Simulation summary

CoAl2O4 in Fd-3m
functional: r²SCAN
unit cell volume: 530.3 Å³
number of formula units Z: 8

Ca$_{2}$MnF$_{6}$ in Cmce
functional: PBE+U
unit cell volume (Z = 4): 478.4 Å³

LaCu$_{3}$Sn$_{2}$ in P6/mmm
functional: GGA-PBE
unit cell volume: 122.7 Å³
number of formula units Z: 1
volume per atom: 20.45 Å³

V$_{2}$OH$_{2}$F$_{2}$ in C2/c
functional: r²SCAN
unit cell volume: 305.4 Å³
number of atoms in the cell: 28
volume per atom: 10.91 Å³

NbCoGa$_{2}$ in P4/mmm
functional: r²SCAN
unit cell volume: 55.88 Å³
number of atoms in the cell: 4

LuPt in Pnma
functional: r²SCAN
unit cell volume: 165.6 Å³
number of atoms in the cell: 8

Cs$_{5}$Sr$_{2}$Sb$_{3}$ in I4/mmm
functional: GGA-PBEsol
unit cell volume (Z = 2): 930.3 Å³
volume per atom: 46.51 Å³

SrNiO$_{2}$ in P4/mmm
functional: r²SCAN
unit cell volume (Z = 1): 51.81 Å³

YWB$_{4}$ in Pbam
functional: r²SCAN+rVV10
unit cell volume (24 atoms): 253.2 Å³
volume per atom: 10.55 Å³

YAlSi in P$\bar{6}$m2
functional: r²SCAN
unit cell volume: 60.24 Å³
number of formula units Z: 1

K$_{2}$MoO$_{3}$(TeO$_{3}$) in R3m
functional: r²SCAN
unit cell volume (hexagonal axes): 465.6 Å³
number of formula units Z: 3

LuAl$_{3}$C$_{3}$ in P6$_{3}$/mmc
functional: r²SCAN
unit cell volume: 169.4 Å³
number of formula units Z: 2
volume per atom: 12.10 Å³